First-principles data

We ran vdW-DF-cx on Al2Mg3O6 (R3m, No. 160) and found that its calculated Eg^dir is 3.835 eV.